Task: estimate the DFT (r2SCAN) result for AgMnO4 (space group P21/c).
Answer: per-atom electron population of the occupied Ag(4d) states 9.6, normalized first moment of the occupied Ag 4d projected density of states about the VBM -2.07 eV, per-atom electron population of the occupied Mn(3d) states 4.8, normalized first moment of the occupied Mn 3d projected density of states about the VBM -5.30 eV, per-atom electron population of the occupied O(2p) states 4.7 and normalized first moment of the occupied O 2p projected density of states about the VBM -3.66 eV

Q: What does DFT (r2SCAN) give for Sr$_{2}$Pt$_{3}$AgGa$_{4}$ (space group No. 115)?
A: The DOS at the Fermi level (SOC included) is 0.50 per eV per atom.

Task: estimate the DFT (r2SCAN) result for YNiRh2Ga4 (space group R-3m).
Answer: CIELAB lightness L* 76, color coordinate a* 0.00, b* 8 and CIELAB chroma C* 8

Q: What does DFT (r2SCAN) give for Mg$_{9}$Cu$_{2}$Al$_{3}$Si$_{7}$ (space group No. 174)?
A: The C11 is 167 GPa, the C12 is 40.5 GPa, the C13 is 35.0 GPa, the C33 is 144 GPa and the C44 is 41.8 GPa.

Task: estimate the DFT (r2SCAN) result for a neutral Rh vacancy in BaMgRhIn3 (space group Pmma) (Rh-rich).
Answer: E$_{f}$ (unrelaxed) 1.72 eV and change in net magnetisation 0.0 μ_B

Task: estimate the DFT (r2SCAN) result for Hf3Nb5Ru4 (space group I4/mmm) (-1% uniaxial strain along [001]).
Answer: lowest Γ-point phonon frequency excluding acoustic modes (imaginary reported as negative) 77.77 cm^-1

Q: What does PET-OMat-S (machine-learned potential) give for CuAu2In2 (space group P-3m1) (remark: without LO-TO splitting)?
A: The highest optical phonon frequency at Γ is 155 cm^-1.

Q: What does r²SCAN+U give for ThVO$_{3}$ (space group No. 62)?
A: The maximum local magnetic moment is 2.08 μ_B, the magnetization is 0.00 T and the energy gain of the FM state over the most stable alternative spin configuration is -43 meV per magnetic atom.

Q: What does r²SCAN+U+rVV10 give for KAgMnBr$_{4}$ (space group No. 11)?
A: The electron band mass is 0.38 m₀.

Q: What does DFT (r2SCAN) give for Nb2RhAu (space group P4/mmm)?
A: The EFG V$_{zz}$ (Rh) is -3.59 ×10²¹ V/m² and the Rh quadrupolar asymmetry parameter η$_{Q}$ is 0.00.

Q: What does r²SCAN+U give for Mn5(AsO4)3Cl (space group P63/m)?
A: The size of the Cl NMR quadrupolar coupling C$_{Q}$ is 25.1 MHz and the highest Cl NQR frequency is 12.5 MHz.

Task: estimate the DFT (r2SCAN) result for UMg₂Tl₃S₆ (space group #12).
Answer: max. atomic-sphere spin moment m$_{s}$ 1.23 μ_B

Task: estimate the r²SCAN+D3(BJ) result for PtSSe (space group No. 156) (at a pressure of 4 GPa).
Answer: near-Fermi-level density of states (DOS, window half-width ≈ 0.4 eV) 0.217 states/eV per atom

Q: What does isotropic Eliashberg theory in r²SCAN give for Ba$_{3}$Nb$_{4}$O$_{12}$ (space group No. 229)?
A: The isotropic Eliashberg T$_{c}$ is 0.0 K.

Q: What does r²SCAN+rVV10 give for La2GeBrCl (space group P3m1)?
A: The E_above_hull is 3 meV/atom, the cohesive energy of the solid is 4.94 eV/atom and the D$_{calc}$ is 4.93 g/cm³.

Task: estimate the r²SCAN with HSE06 band edges result for H$_{\mathrm{i}}$ in Bi$_{4}$O$_{7}$ (space group No. 2) (assuming phase equilibrium with the bulk decomposition products) (remark: further charges may be stable).
Answer: formation energy at the VBM for charge state +1 -0.60 eV and formation energy at the VBM for charge state -1 1.98 eV